Q: What does r²SCAN+rVV10 give for monoclinic Rb₃Ac₂BiSe₆ (C2/m)?
A: The E above hull is 7 meV per atom, the cohesive energy (E_coh) is 4.10 eV atom⁻¹, the D_calc is 5.59 g/cm³ and the SOC-corrected formation energy is -1.666 eV atom⁻¹.

Task: estimate the r²SCAN+rVV10 result for cubic ordered In₀.₁₂₅Ga₀.₈₇₅Sb (F-43m).
Answer: specific heat c at T = 300 K 0.243 J/g·K